{"compound": "1T-HfSe₂", "space_group": "P-3m1", "method": "rev-vdW-DF2", "remark": "doubtful: two programs disagree under rev-vdW-DF2", "calculated band gap [eV]": 0.5, "experiment": "band gap = 1.1 eV"}